formula & space group & system & expt. & functional & E$_f$ [eV per atom] \\
\hline
Li$_6$S$_2$Se & I4/mmm & - & - & DFT (PBEsol) & -1.31 \\
TaMo3ReS10 & Cm, No. 8 & freestanding sheet, layer count 1 & - & rVV10 & -0.85 \\
CGeSi3 & Imm2 & - & - & SOGGA & 0.15 \\
Hf$_2$InAl & I-4m2 & - & - & DFT (r2SCAN) & -0.30 \\
Sc$_4$RhPd$_2$Ag & R-3m & - & - & DFT (r2SCAN) & -0.78 \\
NbAs$_3$O$_3$ & P2$_1$ & spin-restricted & - & r2SCAN+rVV10 & -1.53 \\
Ga$_2$PuBr$_5$ & Fmmm & - & - & r2SCAN+rVV10 & -1.15 \\
mercuric chloride (HgCl$_2$) & Cmce & - & HgCl2 (Pnma): formation enthalpy = -224.3 kJ/mol, or -0.7749 eV/atom (298.15 K) & rev-vdW-DF2 & -0.72 \\
NiCo5Se12 & C2/m & - & - & r2SCAN+rVV10 & -0.31 \\
Y2NiCuC & P4/mmm & - & - & DFT (r2SCAN) & -0.37 \\
Li$_4$Ga$_3$Si$_3$O$_{12}$Br & P-43n & - & - & DFT (r2SCAN) & -2.52 \\
CsSrMnBr$_5$ & C2/c & - & - & r2SCAN+U+rVV10 & -1.84 \\